Simulation summary

At the HSE06+D3(BJ) level, ZrTiSe₄ [P2/m, #10] shows a unit-cell volume of 132.1 Å³ and a number of formula units Z of 1.
At the GFN1-xTB (tight binding) level, In₆P₅As [C222, #21] shows a unit-cell volume (24 atoms) of 643.9 Å³ and a volume per atom of 26.83 Å³.